{"compound": "tetragonal Ca2ZrTiO6", "space_group": "I4/m, no. 87", "method": "DFT (PBE)", "volume of the unit cell [Å³]": 249.0, "number of formula units Z": 2}
{"compound": "La2AsBr2", "space_group": "C2/m", "method": "rVV10", "volume of the unit cell (Z = 2) [Å³]": 328.7}
{"compound": "Ta2Ni3", "space_group": "P4/nmm", "method": "DFT (PBEsol)", "volume of the unit cell (Z = 2) [Å³]": 132.9}
{"compound": "monoclinic MgCd3Se2Te2", "space_group": "Cm, no. 8", "method": "DFT (PBEsol)", "volume of the unit cell [Å³]": 489.6, "number of formula units Z": 2}
{"compound": "tetragonal Nb2VB3", "space_group": "I4/mmm, no. 139", "method": "PET-OMat-S (machine-learned potential)", "volume of the unit cell [Å³]": 139.4, "number of formula units Z": 2, "volume per atom [Å³]": 11.62}
{"compound": "monoclinic CdSbP", "space_group": "C2, no. 5", "method": "HSE06 hybrid DFT", "volume of the unit cell [Å³]": 323.1, "number of formula units Z": 4, "volume per atom [Å³]": 26.93}
{"compound": "tetragonal La2AuGe2", "space_group": "I41/amd, no. 141", "method": "r2SCAN meta-GGA", "volume of the unit cell [Å³]": 1022, "number of formula units Z": 8}
{"compound": "monoclinic Pt2TiO6", "space_group": "C2/m, no. 12", "method": "r2SCAN meta-GGA", "volume of the unit cell (18 atoms) [Å³]": 201.4}
{"compound": "cubic CaTiO3", "space_group": "Pm-3m, no. 221", "method": "BLYP", "volume of the unit cell [Å³]": 59.95, "number of atoms in the cell": 5}
{"compound": "orthorhombic NbRu4CuAl4", "space_group": "Amm2, no. 38", "method": "MACE-MPA-0 (machine-learned potential)", "volume of the unit cell [Å³]": 282.0, "number of atoms in the cell": 20}
{"compound": "cubic Ru4NiRh3P4", "space_group": "P-43m, no. 215", "method": "HSEsol", "volume of the unit cell [Å³]": 158.2, "number of atoms in the cell": 12, "volume per atom [Å³]": 13.18}
{"compound": "polar orthorhombic HfO2", "space_group": "Pca21, no. 29", "method": "MACE-MPA-0 (machine-learned potential)", "volume of the unit cell (12 atoms) [Å³]": 134.9, "volume per atom [Å³]": 11.24}
{"compound": "Mg3Cu2In", "space_group": "P4/mmm", "method": "r2SCAN meta-GGA", "volume of the unit cell [Å³]": 105.7, "number of atoms in the cell": 6}
{"compound": "hexagonal Li2AuP", "space_group": "P63/mmc, no. 194", "method": "r2SCAN meta-GGA", "volume of the unit cell [Å³]": 122.3, "number of atoms in the cell": 8}
{"compound": "orthorhombic TiO2", "space_group": "Pnma, no. 62", "method": "r2SCAN meta-GGA", "volume of the unit cell [Å³]": 196.6, "number of atoms in the cell": 12}
{"compound": "orthorhombic KAc5Te6S6", "space_group": "Pmm2, no. 25", "method": "r²SCAN+rVV10", "volume of the unit cell (Z = 1) [Å³]": 527.9}
{"compound": "Ca2BiNbO6", "space_group": "Cmc21", "method": "r2SCAN meta-GGA", "volume of the unit cell (40 atoms) [Å³]": 616.0, "volume per atom [Å³]": 15.40}
{"compound": "BaInGe", "space_group": "P63/mmc", "method": "r2SCAN meta-GGA", "volume of the unit cell (Z = 4) [Å³]": 378.7, "volume per atom [Å³]": 31.56}
{"compound": "tetragonal YCr4P2", "space_group": "P42/mnm, no. 136", "method": "r2SCAN meta-GGA", "volume of the unit cell [Å³]": 214.2, "number of atoms in the cell": 14, "volume per atom [Å³]": 15.30}
{"compound": "half-Heusler GdPdBi", "method": "DFT-LDA", "volume of the unit cell (12 atoms) [Å³]": 287.3}
{"compound": "tetragonal ZrV2Al4", "space_group": "I4/mmm, no. 139", "method": "r2SCAN meta-GGA", "volume of the unit cell (14 atoms) [Å³]": 224.3}
{"compound": "hexagonal TaB2", "method": "WC", "volume of the unit cell (3 atoms) [Å³]": 27.20, "volume per atom [Å³]": 9.068}
{"compound": "trigonal MgBe2N2", "space_group": "P-3m1, no. 164", "method": "PET-OMat-S (machine-learned potential)", "volume of the unit cell [Å³]": 38.72, "number of formula units Z": 1}
{"compound": "orthorhombic ScSbS3", "space_group": "Pnma, no. 62", "method": "HSE06+D3", "volume of the unit cell (20 atoms) [Å³]": 434.8}
{"compound": "hexagonal Sc4SbN3", "space_group": "P63/mmc, no. 194", "method": "r2SCAN meta-GGA", "volume of the unit cell (Z = 2) [Å³]": 224.3}
{"compound": "NbW2S4", "space_group": "C2/m", "method": "DFT (PBEsol)", "volume of the unit cell (14 atoms) [Å³]": 225.1}
{"compound": "RbGeBi", "space_group": "P63mc", "method": "r2SCAN meta-GGA", "volume of the unit cell (Z = 2) [Å³]": 218.0, "volume per atom [Å³]": 36.34}
{"compound": "orthorhombic Au2GaAlO4", "space_group": "Pmma, no. 51", "method": "r2SCAN meta-GGA", "volume of the unit cell [Å³]": 185.3, "number of formula units Z": 2}
{"compound": "MnNiAl2", "space_group": "P4/mmm", "method": "r2SCAN meta-GGA", "remark": "doubtful", "volume of the unit cell (4 atoms) [Å³]": 50.75}
{"compound": "monoclinic In2Al2Se3S3", "space_group": "C2, no. 5", "method": "DFT (PBEsol)", "volume of the unit cell [Å³]": 422.3, "number of formula units Z": 2}
{"compound": "δ1-MoN", "method": "DFT-LDA", "volume of the unit cell [Å³]": 19.35, "number of formula units Z": 1}
{"compound": "rhombohedral Ga3AlBP5", "space_group": "R3m, no. 160", "method": "HISS+SOC", "volume of the unit cell (hexagonal axes) [Å³]": 551.2, "number of formula units Z": 3}